Fr4Ag6S5 in P31m was studied in r2SCAN+rVV10, where its Ag-site V$_{zz}$ equals -22.4 ×10²¹ V/m² and its electric field gradient asymmetry η at the silver nucleus equals 0.06. Within DFT (r2SCAN), La$_{12}$Ni$_{5}$Ga in #71 is found to have a Ga-site V$_{zz}$ of 1.67 ×10²¹ V/m², an electric field gradient asymmetry η at the gallium nucleus of 0.86, an absolute value of eQV_zz/h at the gallium nucleus of 6.91 MHz and a highest ν$_{NQR}$(Ga) of 3.86 MHz. Fm-3m HfO2(111) on Fm-3m PbS(100) was studied in r2SCAN+rVV10, where its work of separation per unit area equals 0.52 J/m², its shortest nearest-neighbor distance across the interface equals 2.60 Å and its interface dipole (ID) equals 0.78 eV. HfTiAl$_{2}$ in #123 was studied in DFT (r2SCAN), where its phonon resistivity ρ$_{ph}$ perpendicular to c at room temperature equals 15.66 μΩ cm, its phonon contribution to the c-axis resistivity at room temperature equals 27.91 μΩ cm, its electron-phonon coupling constant λ equals 0.439 and its electron mean free path at room temperature equals 5.738 nm. Within DFT (r2SCAN), Zr6RhN in P-1 is found to have a Zr 4d partial density of states at the Fermi level per eV per Zr atom of 0.71, a Rh 4d partial density of states at the Fermi level per eV per Rh atom of 0.42 and a N 2p partial density of states at the Fermi level per eV per N atom of 0.041. Conduction electrons in Ba$_{3}$CaSe$_{4}$ in #65 was studied in r2SCAN + SOC, where its Seebeck coefficient at 600 K and a carrier concentration of 1e+18 cm⁻³ equals -582 uV/K, its Seebeck coefficient at 600 K and a carrier concentration of 1e+19 cm⁻³ equals -385 uV/K, its Seebeck coefficient at 600 K and a carrier concentration of 1e+20 cm⁻³ equals -200 uV/K and its Seebeck coefficient at 600 K and a carrier concentration of 1e+21 cm⁻³ equals -64 uV/K. Within DFT (r2SCAN), SrZnTe2 in I4/mcm is found to have a ρ$_{calc}$ of 5.77 g/cm3, an E$_{hull}$ (compound itself excluded from the hull) of 136 meV atom⁻¹ and a cohesive energy per atom of 3.12 eV per atom. Within DFT (r2SCAN), Ti$_{2}$Bi in #139 is found to have a Drude plasma frequency of 2.74 eV, an rms electron group velocity at E$_{F}$ of 3.03 ×10⁵ m/s, a λ × ρ$_{0}$ of 23.6 ×10⁻¹⁶ Ω m², a lowest free-carrier plasma energy of 2.48 eV, a ħω_p (max) of 3.19 eV and a ρ$_{0λ}$ along the best axis of 18.0 ×10⁻¹⁶ Ω m². KCo$_{2}$S$_{2}$ in #139 was studied in DFT (r2SCAN), where its interband imaginary permittivity ε″ at 0.5 eV equals 0.05, its interband imaginary permittivity ε″ at 0.75 eV equals 0.72, its interband imaginary permittivity ε″ at 1 eV equals 3.5, its interband imaginary permittivity ε″ at 1.25 eV equals 7.4, its interband imaginary permittivity ε″ at 1.5 eV equals 5.1 and its interband imaginary permittivity ε″ at 2 eV equals 3.1. Within r2SCAN with HSE06 band edges, the Mg$_{Li}$ defect in Li$_{3}$Zn$_{2}$SbO$_{6}$ in #12 (4g site at (0, 0.33, 0), under growth conditions most favorable to the defect) (remark: further charges may be stable) is found to have a formation energy in the +1 charge state with the Fermi level at the valence band maximum of -2.48 eV and a formation energy in the -1 charge state with the Fermi level at the valence band maximum of 6.30 eV. Within r2SCAN+rVV10, Y$_{4}$MnS$_{7}$ in #8 is found to have a ρ$_{calc}$ of 4.03 g/cm3, an E$_{hull}$ (compound itself excluded from the hull) of 23 meV atom⁻¹ and a cohesive energy per atom of 5.71 eV per atom. As measured, Y4MnS7 (monoclinic, Y5S7 type, C2/m) has a density of 3.89 g/cm³ (directly measured density). CrPdP in #189 was studied in r2SCAN + SOC, where its magnetocrystalline anisotropy constant equals 0.16 MJ/m³, its MAE equals 0.042 meV per magnetic atom, its anisotropy field equals 0.46 T, its magnetic hardness parameter κ equals 0.51, its upper bound on (BH)_max equals 150 kJ/m³ and its spin contribution to the magnetization equals 0.87 T. Within r2SCAN+rVV10, glassy 60.2Ta2O5-25Al2O3-14.8TiO2 (mol%) (remark: a learned potential made the glass) is found to have a Cahill-Pohl lower limit to the thermal conductivity at room temperature of 0.87 W m-1 K-1, a high-temperature limit of the Cahill-Pohl minimum thermal conductivity of 0.96 W m-1 K-1, a longitudinal sound speed c$_{L}$ of 4.53 km s⁻¹ and a transverse speed of sound of 2.50 km s⁻¹. Within DFT (r2SCAN), ScKS$_{2}$O$_{8}$ in #12 (using the ScAgS$_{2}$O$_{8}$ cell parameters) is found to have a median of the optical transition energies of 12.64 eV. Within DFT (r2SCAN), the (010) surface of C54 TiGe2 in Fddd (ending in Ge over Ti) is found to have an electron work function of 4.61 eV. K$_{2}$NaTlZn$_{6}$O$_{8}$ in #4 (temperature: 300) was studied in Boltzmann equation in the hybrid HSE06, where its orientationally averaged κ$_{ph}$ at room temperature from the BTE with HSE06 force constants equals 1.08 W m-1 K-1, its lowest directional lattice thermal conductivity at room temperature from the Boltzmann transport equation with HSE06 equals 0.83 W m-1 K-1, its ratio of maximum to minimum directional lattice thermal conductivity at room temperature from the Boltzmann transport equation with HSE06 equals 1.66, its mean relative phonon linewidth at room temperature (BTE, HSE06) equals 4.39 % and its wave-like tunneling fraction of κ$_{L}$ at room temperature from the Boltzmann transport equation with HSE06 equals 44.55 %. Within DFT (r2SCAN), La$_{2}$Pt$_{4}$GeSi$_{3}$ in #115 is found to have a real permittivity ε′ at 633 nm of -3.1 and an imaginary dielectric function ε$_{2}$(633 nm) of 13. amorphous Ag$_{0.15}$Sb$_{0.21}$Te$_{0.56}$Se$_{0.08}$ was studied in r2SCAN+rVV10 (remark: a learned potential made the glass), where its specific heat capacity in the harmonic approximation at 100 K equals 0.177 J g⁻¹ K⁻¹, its specific heat capacity in the harmonic approximation at 150 K equals 0.193 J g⁻¹ K⁻¹, its specific heat capacity in the harmonic approximation at 200 K equals 0.200 J g⁻¹ K⁻¹, its specific heat capacity in the harmonic approximation at 250 K equals 0.203 J g⁻¹ K⁻¹, its specific heat capacity in the harmonic approximation at room temperature equals 0.204 J g⁻¹ K⁻¹ and its specific heat capacity in the harmonic approximation at 400 K equals 0.206 J g⁻¹ K⁻¹. Within r2SCAN shifted to the HSE06 gap, Mg$_{2}$Si$_{2}$As$_{3}$P in #5 is found to have a computed absorption onset energy minus bandgap of 0.83 eV, a lowest photon energy with direct absorption coefficient α$_{dir}$ ≥ 10 μm⁻¹ of 3.07 eV, an α$_{direct}$ at λ = 589 nm of 0.013 per μm and an ideal PCE at 0.5 μm absorber thickness (direct transitions only) of 6.7 %. Within r2SCAN+U, MgMnInO$_{4}$ in #91 is found to have an E$_{hull}$ of 62 meV atom⁻¹ and a ρ$_{calc}$ of 5.17 g/cm3. Within DFT (r2SCAN), Hf$_{8}$NiIr$_{3}$ in #21 is found to have a Hf 5d partial density of states at the Fermi level per eV per Hf atom of 1.00, a Ni 3d partial density of states at the Fermi level per eV per Ni atom of 0.57 and an Ir 5d partial density of states at the Fermi level per eV per Ir atom of 0.39. Within DFT (PBEsol), V$_{5}$Mo$_{3}$ in #123 (remark: without LO-TO splitting) is found to have a maximum zone-center phonon frequency (no LO-TO splitting) of 304 cm⁻¹. Within r2SCAN+U, RaCo$_{2}$(PO$_{4}$)$_{2}$ in #148 is found to have a P-site V$_{zz}$ of -2.48 ×10²¹ V/m² and an electric field gradient asymmetry η at the phosphorus nucleus of 0.00. Within r2SCAN with HSE06 band edges, the P$_{O}$ defect in HZO in #4 (site at 0.43 0.14 0.37, multiplicity 2, Wyckoff letter a) (remark: further charges may be stable) is found to have an emission linewidth at room temperature for hole capture by the -1 charge state of 0.59 eV.